| Crystal | Space group | Functional | Cell volume (hexagonal axes) [Å³] | Number of formula units Z |
|---|---|---|---|---|
| Hf5C4N | R-3m | r2SCAN | 370.3 | 3 |